compound  space group  case  method  remark  electron work function [eV]
Hf2MnCo  P4/mmm, tetragonal  (100) slab, outermost layer a half layer of Hf, subsurface MnCo  DFT (r2SCAN)  -  3.23
Zr3AlC2 MAX phase  P63/mmc  (10-10) surface, ending in ZrC over ZrC  DFT (r2SCAN)  -  3.92
Sc2AgGa2  P4/mbm, tetragonal  (100) slab, 10.1 Å slab  optB88-vdW  -  3.43
LiEr4Ge4  Pnma, orthorhombic  (120) slab  DFT (r2SCAN)  -  3.38
Y3MnAl3Ge2  P-62m, hexagonal  (10-10) slab, 6.0 Å slab  optB88-vdW  not the ground state  3.03
TaBe  Cmcm, orthorhombic  (041) slab  DFT-PBEsol  -  4.58
ZrZnGa2  I4/mmm  (116) surface  DFT (r2SCAN)  -  4.04
Sr13Al6Si8O  C2/m  (001) surface, ending in SrO over Si  DFT (r2SCAN)  -  2.49
Y4Rh2Au  R-3m  (10-11) surface, 8.2 Å film  DFT-PBEsol  -  2.76
ScFeCo  Imma, orthorhombic  (013) slab  DFT (r2SCAN)  -  3.67
Ti5Ru3  P4/mmm, tetragonal  (110) slab, 8.6 Å slab  DFT-PBEsol  -  4.38
K2Pd3Se4  Fmmm  (110) surface, 10.9 Å film  DFT-PBEsol  -  4.32
NbWB  Fmmm, orthorhombic  (111) slab  DFT (r2SCAN)  -  3.64
HfPdAgAl  F-43m  (110) surface, 6.8 Å film  DFT (r2SCAN)  -  4.27
Nb4VC5  -  slab model of the (110) surface, slab thickness ca. 9 Å, Miller indices {321} referred to the underlying cubic lattice  hybrid DFT (HSE06)  -  3.47
BaSc2Bi2S  P4/mmm, tetragonal  (101) slab, outermost layer Bi, subsurface BaSc  r2SCAN+rVV10  -  3.65
Zr2Co3Sn2  R3m, rhombohedral  (01-12) slab, outermost layer Co, subsurface 2 Sn  DFT (r2SCAN)  -  4.04
La2PtCuSn4  Amm2, orthorhombic  (001) slab, outermost layer a half layer of Sn, subsurface La  DFT (r2SCAN)  -  4.09
TbAl2Si2  P-3m1, trigonal  (10-11) slab  DFT (r2SCAN)  -  3.50
Zr3Cu4Ge2  P-62m, hexagonal  (0001) slab, outermost layer Cu3Ge2, subsurface Zr3Cu  DFT (r2SCAN)  -  4.93
Hf6In2N  P-3m1  (0001) surface, 10.2 Å film  r2SCAN+SOC  -  4.33
B2 iron rhodium  Pm-3m, cubic  (210) slab  DFT (r2SCAN)  -  4.27
LaIr5  P6/mmm, hexagonal  (10-10) slab, outermost layer Ir, subsurface 2 Ir  DFT (r2SCAN)  -  5.71
eta-carbide-type W3Fe3N  -  (100) slab, outermost layer Fe2N2, subsurface 2 Fe  DFT (r2SCAN)  -  4.23